| Compound | Space group | Case | Functional | Remark | Result | experiment |
|---|---|---|---|---|---|---|
| TiV2Ir5 | Pbam | - | r2SCAN meta-GGA | - | total magnetic moment per atom 0.11 μB/atom | - |
| PBiO5 | C2/c | - | vdW-DF | - | orientationally averaged effective hole mass (harmonic average) 2.706 m_e | - |
| Tl2MnAlF7 | Imma | - | r2SCAN meta-GGA | - | largest atomic spin magnetic moment 4.640 Bohr magnetons | - |
| Y4Si2O7S3 | I41/amd | N dopant on an O site, 8e site at (0, 0.25, 0.15), most favorable growth conditions for the defect | r²SCAN with HSE06 band edges | further charges may be stable | defect formation energy at the valence band maximum (q = 0) 1.26 eV; defect formation energy at the valence band maximum (q = -1) 2.17 eV | - |
| Sc5Pt6In | Immm | - | r2SCAN meta-GGA | - | reflectivity at 450 nm 27 %; reflectivity at 550 nm 49 %; reflectivity at 633 nm 62 %; reflectivity at 650 nm 64 % | - |
| SrCuIn3 | I4mm | - | DFT-LDA | - | DOS within ~0.2 eV of EF 0.386 states/eV per atom | - |
| LaNi2Zn9 | I41/amd | - | r2SCAN meta-GGA | - | reflectivity at 450 nm 60 %; reflectivity at 550 nm 62 %; reflectivity at 633 nm 60 %; reflectivity at 650 nm 60 % | - |
| Rb2AgPBr6 | Fm-3m | - | r²SCAN+rVV10 | - | me* 0.26 m_e | - |
| MoNi2Rh | Pnma | - | r2SCAN meta-GGA | metallic, and in good metals electrons carry most of the heat | Pugh's ratio B/G 2.75; speed of sound (longitudinal) 6.11 km s⁻¹; transverse speed of sound 3.02 km s⁻¹; average sound velocity 3.39 km s⁻¹; θ_Debye 436 K; minimum lattice thermal conductivity 1.3 W m-1 K-1 | - |
| MgSnO2(OH)2 | C2/m | - | r²SCAN+rVV10 | - | modulus of rigidity 42 GPa; Young's modulus (Y) 110 GPa | - |
| Ca2GaSi | P21/m | - | r2SCAN meta-GGA | - | K0 49 GPa | - |
| Ba8Au3In2 | Cmmm | - | r2SCAN meta-GGA | - | Ba–Au nearest-neighbor distance 3.44 Å; Ba–In nearest-neighbor distance 3.52 Å | - |
| BaMg2Rh | Cmcm | - | r2SCAN meta-GGA | - | modulus of rigidity 19.5 GPa; Young's modulus (Y) 49.3 GPa; Poisson's ratio σ 0.27; theoretical density 4.55 g/cm³; incompressibility K 34.2 GPa; universal anisotropy index A^U 0.44 | - |
| ScGe/BP(001) stack | - | - | r²SCAN with HSE06 band edges | this method failed its lab check | ΦBn 0.83 eV; ΦBp 1.12 eV | - |
| silver metaborate | C2/m | - | rev-vdW-DF2 | - | lowest ω_opt(Γ) (< 0 if imaginary) 91.38 cm-1 | - |
| Sc4NiGe3 | Pmm2 | - | r2SCAN meta-GGA | - | ħω_p (intraband, unscreened) 2.85 eV; lowest principal unscreened plasma frequency 1.80 eV; lowest-energy plasmon 15.55 eV; absorptance averaged over the solar spectrum in the opaque limit 48 %; visible light transmittance of a 10 nm film 33 %; width of the hyperbolic region 0.00 eV | - |
| V3Mo2 | R-3m | - | PET-OMat-S (machine-learned potential) | - | average volume per atom 14.3 A^3/atom | - |
| CsRb2PuF6 | P21/c | - | HSE06 hybrid DFT | - | calculated Eg 3.29 eV | - |
| Na2ZnGe2S6 | Cc | - | r2SCAN meta-GGA | - | modulus of rigidity 14.5 GPa; Young's modulus (Y) 36.6 GPa; Poisson's ratio σ 0.26; theoretical density 2.91 g/cm³; incompressibility K 23.3 GPa; universal anisotropy index A^U 1.0 | density = 2.947 g/cm³ (monoclinic, calculated from X-ray cell) |
| VCu5Zn4 | P4/mmm | - | r2SCAN meta-GGA | - | ⟨V_Bader⟩(V) 11.4 Å3; ⟨V_Bader⟩(Cu) 13.1 Å3; ⟨V_Bader⟩(Zn) 12.2 Å3 | - |
| FeCm3O6 | Cmc21 | - | r²SCAN+U | - | me* 30.00 m_e | - |
| La2SeS | P4/mmm | - | r²SCAN+rVV10 | - | formation energy -2.35 eV atom⁻¹ | - |
| YIr2GeSi | P4/nmm | - | r2SCAN meta-GGA | - | electric field gradient (EFG) Vzz at yttrium nuclei 4.61 ×10²¹ V/m²; Y quadrupolar asymmetry parameter ηQ 0.00; electric field gradient (EFG) Vzz at germanium nuclei -4.85 ×10²¹ V/m²; Ge quadrupolar asymmetry parameter ηQ 0.00; magnitude of e²qQ/h at the Ge site 23.0 MHz; max. NQR freq. (Ge) 3.83 MHz | - |
| Zr4TiAg | P4/mmm | - | r2SCAN meta-GGA | - | d ln M/d ln V 1.13; incompressibility K 97.7 GPa | - |